Simulation summary

Sc3TiFe8 (R3m); r2SCAN + SOC; magnetic anisotropy energy -0.0007 meV per magnetic atom; spin magnetisation 0.92 T